Mn2FeMoO6 (R3) was studied in DFT (r2SCAN) (remark: doubtful), where its unit cell volume (hexagonal axes, Z = 3) equals 313.3 Å³. Within DFT (r2SCAN), Hf2MoIn (P4/mmm) is found to have a cell volume (Z = 1) of 79.56 Å³ and a volume per atom of 19.89 Å³. V3WSi2C6 (P3m1) was studied in DFT-PBEsol, where its cell volume V (Z = 1) equals 134.5 Å³. Within DFT-PBEsol, wurtzite SnC (P63mc) is found to have a unit-cell volume of 63.38 Å³, a number of atoms in the cell of 4 and a volume per atom of 15.84 Å³. Within r2SCAN+D3(BJ), In3B5N8 (P3m1) is found to have a unit-cell volume (Z = 1) of 181.6 Å³. Cd2HgMgTe4 (P1) was studied in DFT-PBEsol, where its unit cell volume equals 272.8 Å³, its number of atoms in the cell equals 8 and its volume per atom equals 34.10 Å³. Within DFT (r2SCAN), K2Si2O5 (Cc) is found to have a volume of the conventional unit cell (108 atoms) of 1651 Å³. Within MACE-MPA-0 (machine-learned potential), Ta6PtAl (Pm-3) is found to have a unit cell volume of 137.1 Å³ and a number of atoms in the cell of 8. Mg2In (P-62m) was studied in DFT-PBEsol, where its cell volume V (Z = 3) equals 203.2 Å³. Within DFT (r2SCAN), MnFeS2 (Pccm) is found to have a unit cell volume (8 atoms) of 164.3 Å³. Within DFT-PBE, ScPb2TaO6 (Pmm2) is found to have a volume of the conventional unit cell (Z = 1) of 141.9 Å³. Within SevenNet-0 (machine-learned potential), NaLi3Ta4O12 (R32) is found to have a unit cell volume (hexagonal axes) of 675.2 Å³, a number of formula units Z of 3 and a volume per atom of 11.25 Å³. Al2BN2P (P3m1) was studied in DFT (r2SCAN), where its cell volume equals 134.9 Å³ and its number of atoms in the cell equals 12. NaPH2 (C2/c) was studied in DFT (r2SCAN), where its unit-cell volume (Z = 4) equals 240.0 Å³ and its volume per atom equals 15.00 Å³. Within DFT-PBEsol, Ti4Ta2MoWSi8 (Amm2) is found to have a cell volume of 471.9 Å³, a number of formula units Z of 2 and a volume per atom of 14.75 Å³. Within SevenNet-0+D3(BJ) (machine-learned potential), Cd3ZnS3Te (P3m1) is found to have a volume of the conventional unit cell of 206.0 Å³, a number of formula units Z of 1 and a volume per atom of 25.76 Å³. Within DFT (r2SCAN), InAl2As3 (Imm2) is found to have a unit-cell volume of 294.7 Å³ and a number of formula units Z of 2. LaPdBiSb (P4/nmm) was studied in MACE-MPA-0 (machine-learned potential), where its conventional cell volume (Z = 2) equals 216.2 Å³. Within SevenNet-l3i5 (machine-learned potential), ZrNi3 (Pm-3m) is found to have a cell volume V of 52.60 Å³ and a number of formula units Z of 1. Within r2SCAN+rVV10, Sn4S4Se3Te (Pm) is found to have a volume of the conventional unit cell (12 atoms) of 307.6 Å³ and a volume per atom of 25.64 Å³. SnS2 (P21) was studied in hybrid DFT (HSE06), where its unit-cell volume (12 atoms) equals 369.6 Å³. Au2PdIn3Sn6 (Cm) was studied in DFT-PBEsol, where its cell volume V equals 596.8 Å³ and its number of atoms in the cell equals 24. ZrRh5In2 (I4/mmm) was studied in DFT (r2SCAN), where its unit cell volume equals 254.1 Å³, its number of formula units Z equals 2 and its volume per atom equals 15.88 Å³. Within r2SCAN+SOC, VRuAs (F-43m) is found to have a unit cell volume (12 atoms) of 190.1 Å³ and a volume per atom of 15.84 Å³. BeCd4SeTe4 (R3m) was studied in DFT (r2SCAN), where its cell volume V (hexagonal axes) equals 942.0 Å³ and its number of formula units Z equals 3. Within DFT-PBEsol, Sc2IrCo (P4/mmm) is found to have a unit cell volume (4 atoms) of 62.19 Å³. Within DFT-PBEsol, Mg2Zn2SSeTe2 (P-4) is found to have a unit cell volume of 418.2 Å³ and a number of formula units Z of 2. antiferrodistortive SrTiO3 was studied in DFT (r2SCAN), where its volume of the conventional unit cell equals 239.6 Å³ and its number of formula units Z equals 4. Within DFT (r2SCAN), Mg6Pd7Al16 (Fm-3m) is found to have a conventional cell volume (116 atoms) of 1900 Å³. Within DFT (r2SCAN), Ga5AlN2As4 (Cm) is found to have a unit cell volume of 441.0 Å³ and a number of atoms in the cell of 24. full-Heusler LiPd2Ge was studied in PW91, where its unit cell volume equals 228.5 Å³, its number of formula units Z equals 4 and its volume per atom equals 14.28 Å³. La2WO6 (P31c) was studied in r2SCANh, where its cell volume equals 238.3 Å³ and its number of atoms in the cell equals 18.